We ran derived from AMSET without the carriers' screening of phonons (r2SCAN's bands fitted to HSE06's, with spin-orbit coupling), and from the phonons' Boltzmann equation (r2SCAN) on ZnBeO2 (space group I-42d) and found that its ZT_max (p-type, T = 900 K, κph scaled from 300 K) is 0.064.